Computed values

trigonal Bi4Pd3K in P-3m1, trigonal | DFT (r2SCAN) | volume: 27 Å³ per atom